{"formula": "ordered Ge0.25Si0.75O2", "sg": "R3m", "xc": "rigid-ion Morse (force field)", "volume of the conventional unit cell (hexagonal axes, 36 atoms) [Å³]": 645.8}
{"formula": "SrAg5", "sg": "F-43m", "xc": "HSE06", "volume of the conventional unit cell (Z = 4) [Å³]": 517.3}
{"formula": "Pb4Hg4Se7S", "sg": "P3m1", "xc": "PBEsol", "volume of the conventional unit cell (16 atoms) [Å³]": 459.8}
{"formula": "Cs3NiO4", "sg": "I-42m", "xc": "r2SCAN+U", "volume of the conventional unit cell (16 atoms) [Å³]": 384.5}
{"formula": "Hg3CdSeTe3", "sg": "Pmm2", "xc": "optB88-vdW", "volume of the conventional unit cell (8 atoms) [Å³]": 284.1}
{"formula": "NaLi2NbO4", "sg": "I-42m", "xc": "HSE06", "volume of the conventional unit cell [Å³]": 194.7, "number of atoms in the cell": 16, "volume per atom [Å³]": 12.17}
{"formula": "zinc-blende GaAs", "xc": "PBEsol", "volume of the conventional unit cell (Z = 4) [Å³]": 184.2}
{"formula": "K2WTlF6", "sg": "Fm-3m", "xc": "PET-MAD-S 1.6 (machine-learned potential)", "volume of the conventional unit cell (40 atoms) [Å³]": 791.9}